Computed values

| Formula | Method | Remark | Result |
|---|---|---|---|
| P42/mnm TaO2(110) on C2/c CaAl4O7(100) | r²SCAN+rVV10 | this method failed a lab check: work of separation | ideal work of separation (W_sep) 1.28 J m-2 |
| Immm Rb2PtS2(001)/R-3c alumina(11-23) stack, coincidence cell 2 | r²SCAN+rVV10 | - | ideal work of separation (W_sep) 0.869 J m-2; smallest cross-interface atomic separation 2.48 angstrom; interfacial dipole -3.04 eV |
| I4/mmm RbAgO(100)/F-43m gallium arsenide (110) stack | r²SCAN+rVV10 | - | ideal work of separation (W_sep) 0.655 J m-2; smallest cross-interface atomic separation 1.87 angstrom; interfacial dipole -2.65 eV |
| P6/mmm zirconium diboride (10-11)/Fd-3m YIr2(111) stack | r²SCAN+rVV10 | - | ideal work of separation (W_sep) 3.90 J m-2; smallest cross-interface atomic separation 2.11 angstrom; work function of ZrB2 minus that of YIr2 0.65 eV |
| P4/nmm BiOCl(001) on R-3m Sb2Te3(0001) | r²SCAN+rVV10 | - | ideal work of separation (W_sep) 0.25 J m-2; smallest cross-interface atomic separation 3.67 angstrom |
| I41/amd hafnium silicate (101)/F-43m zinc selenide (110) stack | r²SCAN+rVV10 | - | ideal work of separation (W_sep) 0.58 J m-2; smallest cross-interface atomic separation 1.98 angstrom; interfacial dipole -1.22 eV |
| P42/mnm tantalum dioxide (110)/Cmcm LaRh(010) stack | r²SCAN+rVV10 | - | ideal work of separation (W_sep) 1.84 J m-2; smallest cross-interface atomic separation 2.39 angstrom; work function of TaO2 minus that of LaRh 0.87 eV |
| chromium(110)–rock salt-structured sodium chloride (110) interface | r²SCAN+rVV10 | this method failed a lab check: a work of adhesion's change between two substrates | separation work 0.70 J m-2; Wad (capped at 2γ_metal) 0.70 J m-2; contact angle 141 degrees |
| Fdd2 silver(III) oxide (010)/R-3c lanthanum aluminate (11-20) stack, coincidence cell 2 | r²SCAN+rVV10 | - | ideal work of separation (W_sep) 2.16 J m-2; smallest cross-interface atomic separation 1.97 angstrom; interfacial dipole 0.186 eV |
| P63/mmc lanthanum(0001)/P-3m1 silicon ditelluride (0001) stack | r²SCAN+rVV10 | - | ideal work of separation (W_sep) 2.42 J m-2; smallest cross-interface atomic separation 3.21 angstrom; work function of La minus that of SiTe2 -1.71 eV |
| Cmc21 Cs2Se3(010)/C2/c Ba2ZnO3(001) stack | r²SCAN+rVV10 | - | ideal work of separation (W_sep) 0.455 J m-2; smallest cross-interface atomic separation 2.85 angstrom; interfacial dipole -0.747 eV |
| P-421m barium trisulfide (001)/Fm-3m strontium polonide (100) stack | r²SCAN+rVV10 | - | ideal work of separation (W_sep) 0.431 J m-2; smallest cross-interface atomic separation 2.99 angstrom; interfacial dipole 0.163 eV |
| Fm-3m RbCl(100) on P-3m1 SnS2(0001) | r²SCAN+rVV10 | - | ideal work of separation (W_sep) 0.214 J m-2; smallest cross-interface atomic separation 3.55 angstrom; interfacial dipole -0.159 eV |
| Fd-3m magnesium aluminate (110)/P-4m2 AlGaAs2(112) [zincblende (110)] stack | r²SCAN+rVV10 | - | ideal work of separation (W_sep) 1.39 J m-2; smallest cross-interface atomic separation 1.80 angstrom; interfacial dipole -1.37 eV |
| P63/mmc nickel antimonide (10-10)/Cm ScAl3N4(010) [wurtzite (11-20)] stack | r²SCAN+rVV10 | this method failed a lab check: work of separation | ideal work of separation (W_sep) 0.71 J m-2 |
| Pmmm KAuO2(011) on Pnma BiF3(010) | r²SCAN+rVV10 | - | ideal work of separation (W_sep) 0.67 J m-2; smallest cross-interface atomic separation 2.37 angstrom; interfacial dipole -1.52 eV |